Co3Al2B2 (space group P2/m), (013) surface by r2SCAN meta-GGA → surface energy γ 1.90 J/m2